Computed values

Ag2CrO4 (I-42d, #122) was studied in r²SCAN+U, where its unit cell volume equals 398.4 Å³, its number of formula units Z equals 4 and its volume per atom equals 14.23 Å³.

TaWMo2S8 (Cm, #8) was studied in rev-vdW-DF2, where its unit cell volume (Z = 2) equals 436.3 Å³ and its volume per atom equals 18.18 Å³.

Within MACE-MPA-0 (machine-learned potential), TaSbSe5 (P2/m, #10) is found to have a unit cell volume of 424.7 Å³ and a number of formula units Z of 2.

Au8Ga2Sb (C2/m, #12) was studied in PBEsol, where its unit cell volume equals 390.2 Å³ and its number of atoms in the cell equals 22.

Within r2SCAN, SrLaGa (Pnma, #62) is found to have a unit cell volume of 395.8 Å³ and a number of atoms in the cell of 12.

Sr7H12Cl2 (P-6) was studied in r2SCAN, where its unit cell volume (21 atoms) equals 338.1 Å³.

Within r2SCAN, In2TiO3 (Pnma, #62) is found to have a unit cell volume of 427.6 Å³ and a number of atoms in the cell of 24.

Within SCAN, SrRuO3 (Imma, #74) (remark: doubtful) is found to have a unit cell volume of 240.1 Å³ and a number of atoms in the cell of 20.

NbTe3 (P2_1/m, #11) was studied in r²SCAN+D3(BJ), where its unit cell volume equals 217.0 Å³ and its number of formula units Z equals 2.

Ti2Mo2N3 (I4/mmm, #139) was studied in LDA, where its unit cell volume equals 144.3 Å³, its number of formula units Z equals 2 and its volume per atom equals 10.31 Å³.

avogadrite (KBF4) (Pnma) was studied in r²SCAN+rVV10, where its unit cell volume equals 310.3 Å³, its number of atoms in the cell equals 24 and its volume per atom equals 12.93 Å³.

Pb2InNbO6 (P4/mmm, #123) was studied in MACE-MPA-0 (machine-learned potential), where its unit cell volume (10 atoms) equals 144.1 Å³.

Within rev-vdW-DF2, Ge2O3 (Cmcm, #63) is found to have a unit cell volume (Z = 4) of 234.7 Å³.

Nb2Co3Si (P63/mmc) was studied in r2SCAN, where its unit cell volume equals 151.2 Å³ and its number of atoms in the cell equals 12.

Within r2SCAN, Ag5Au4Sn (P-1, #2) is found to have a unit cell volume (10 atoms) of 179.3 Å³.

FePtSb (F-43m, #216) was studied in PBE, where its unit cell volume equals 236.6 Å³ and its number of formula units Z equals 4.